monoclinic Cl6 K2 Np1 Rb1 (P21/c)
functional: r²SCAN+U
closest Np–Cl contact distance: 2.74 Å
closest K–Cl contact distance: 3.15 Å
closest Rb–Cl contact distance: 3.16 Å

Sc3Co7B2 (R-3m)
functional: r2SCAN
closest Co–B contact distance: 2.02 Å
smallest cobalt–cobalt separation d_min: 2.43 Å
closest Sc–Co contact distance: 2.82 Å
closest Sc–B contact distance: 2.83 Å

monoclinic Ag1 Au1 Bi2 Ca2 (Pm)
functional: r²SCAN+rVV10
closest Ca–Au contact distance: 2.95 Å
closest Au–Bi contact distance: 2.96 Å
closest Ag–Bi contact distance: 2.97 Å
closest Ca–Ag contact distance: 2.98 Å

tetragonal Al2 Cu4 Sc1 Zr1 (P4/mmm)
functional: r2SCAN
closest Cu–Al contact distance: 2.66 Å
closest Sc–Cu contact distance: 2.66 Å
closest Zr–Cu contact distance: 2.69 Å

tetragonal Nb2 Ta1 Zn1 (P4/mmm)
functional: r2SCAN
closest Nb–Zn contact distance: 2.80 Å
closest Ta–Nb contact distance: 2.83 Å

alpha-LiFeO2-type LiInO2
functional: r2SCAN
closest In–O contact distance: 2.17 Å
closest Li–O contact distance: 2.17 Å

tetragonal Ba1 In2 Rh2 (I4/mmm)
functional: r2SCAN
closest Rh–In contact distance: 2.64 Å
closest Ba–Rh contact distance: 3.59 Å

YbRh2Ge2 (I4/mmm)
functional: r2SCAN
closest Rh–Ge contact distance: 2.44 Å
closest Yb–Ge contact distance: 3.18 Å

tetragonal Co2 Hf3 Mn1 (P4/mmm)
functional: r2SCAN
closest Hf–Mn contact distance: 2.71 Å
closest Hf–Co contact distance: 2.73 Å

orthorhombic Cu1 O1 Sb1 Se1 (Pmc21)
functional: r2SCAN
closest Sb–O contact distance: 2.05 Å
closest Cu–Se contact distance: 2.36 Å

orthorhombic Ga2 Sn1 Y2 (Cmmm)
functional: r2SCAN
smallest gallium–gallium separation d_min: 2.44 Å
closest Ga–Sn contact distance: 2.75 Å
closest Y–Ga contact distance: 3.07 Å

triclinic Ba6 Cu11 F34 (P-1)
functional: r²SCAN+U
closest Cu–F contact distance: 1.86 Å
closest Ba–F contact distance: 2.64 Å

La4Co3Al16 (P4/mmm)
functional: r2SCAN
closest Co–Al contact distance: 2.41 Å
smallest aluminum–aluminum separation d_min: 2.55 Å
closest La–Al contact distance: 3.08 Å

triclinic C19H12Cl2N2O4 (P-1)
functional: r²SCAN+rVV10
closest C–Cl contact distance: 1.73 Å

monoclinic Ce1 Cl3 F1 (C2/m)
functional: r²SCAN+rVV10
closest Ce–F contact distance: 2.18 Å
closest Ce–Cl contact distance: 2.65 Å

monoclinic H12 Sb1 Tl7 (Pm)
functional: r2SCAN
smallest hydrogen–hydrogen separation d_min: 0.74 Å
smallest thallium–thallium separation d_min: 3.17 Å
closest Tl–Sb contact distance: 3.25 Å

tetragonal Ge2 Rh2 Tb1 (I4/mmm)
functional: r2SCAN
closest Rh–Ge contact distance: 2.44 Å
closest Tb–Ge contact distance: 3.17 Å

hexagonal Al1 Ba1 Si1 (P63/mmc)
functional: r2SCAN
closest Al–Si contact distance: 2.49 Å
closest Ba–Si contact distance: 3.59 Å
closest Ba–Al contact distance: 3.60 Å

tetragonal Ho1 Sn2 Zn1 (P4/nmm)
functional: r2SCAN
closest Zn–Sn contact distance: 2.79 Å
smallest tin–tin separation d_min: 3.05 Å
closest Ho–Sn contact distance: 3.13 Å

C3H3CuN2 (P21/c)
functional: r²SCAN+rVV10
closest C–H contact distance: 1.09 Å
closest C–N contact distance: 1.15 Å
closest Cu–N contact distance: 1.91 Å

triclinic C16H18RuS2 (P-1)
functional: r²SCAN+rVV10
closest C–H contact distance: 1.08 Å
smallest carbon–carbon separation d_min: 1.39 Å
closest C–S contact distance: 1.75 Å
closest Ru–C contact distance: 2.20 Å

YPt7Sn2P2 (I4/mmm)
functional: r2SCAN
closest Pt–P contact distance: 2.29 Å
closest Pt–Sn contact distance: 2.77 Å
closest Y–Pt contact distance: 2.77 Å

tetragonal Ba3 O6 Ti2 (I4/mmm)
functional: r2SCAN
closest Ti–O contact distance: 1.92 Å
closest Ba–O contact distance: 2.79 Å

monoclinic Cu2 S5 Sn2 Zr1 (C2/m)
functional: r2SCAN
closest Cu–S contact distance: 2.24 Å
closest Zr–S contact distance: 2.60 Å
closest Sn–S contact distance: 2.82 Å

rhombohedral Se8 Ta1 V3 (R-3m)
functional: r²SCAN+rVV10
closest V–Se contact distance: 2.51 Å
closest Ta–Se contact distance: 2.56 Å

rhombohedral As1 Bi1 Ga2 (R3m)
functional: r²SCAN+rVV10
closest Ga–As contact distance: 2.45 Å
closest Ga–Bi contact distance: 2.65 Å

RhPdSi2 (Pmc21)
functional: r2SCAN
closest Rh–Si contact distance: 2.38 Å
closest Pd–Si contact distance: 2.45 Å

ScZr2AlC (P4/mmm)
functional: r2SCAN
closest Sc–C contact distance: 2.23 Å
closest Zr–C contact distance: 2.26 Å
closest Zr–Al contact distance: 3.18 Å

orthorhombic Rh1 Ta1 V1 (Amm2)
functional: r2SCAN
smallest vanadium–vanadium separation d_min: 2.37 Å
closest V–Rh contact distance: 2.38 Å
closest Ta–Rh contact distance: 2.83 Å

RbSnBrF2 (P21/m)
functional: r²SCAN+rVV10
closest Sn–F contact distance: 2.02 Å
closest Rb–F contact distance: 2.77 Å
closest Sn–Br contact distance: 2.93 Å

orthorhombic Au4 Ca1 Mg2 (Immm)
functional: r2SCAN
closest Mg–Au contact distance: 2.71 Å
smallest gold–gold separation d_min: 2.74 Å
closest Ca–Au contact distance: 3.11 Å

monoclinic Ba1 O3 Si1 (C2/c)
functional: r2SCAN
closest Si–O contact distance: 1.59 Å
closest Ba–O contact distance: 2.66 Å